Simulation summary

Calculations on Na₂CuRhCl₆ [R3] with r²SCAN shifted to the HSE06 gap yield a long-wavelength refractive index of 2.44, an electronic dielectric constant of 5.93, a refractive index at 589 nm of 3.40, a birefringence Δn at long wavelengths of 0.043, a Δn(589 nm) of 0.150 and a direct absorption edge (α = 1 μm⁻¹) of 2.24 eV. With GGA-PBEsol, we obtain for CuGaW₂O₆ [R3] (+1.6% biaxial strain in the (0001) plane) (remark: without LO-TO splitting) a highest-frequency Γ mode without LO–TO splitting of 628 cm-1.